First-principles data

We ran SCAN on monoclinic ScYC in P2/m (remark: doubtful: it includes the strain energy of another functional's geometry) and found that its energy of mixing from Y2C and Sc2C in the R-3m structure is 21.94 meV/atom.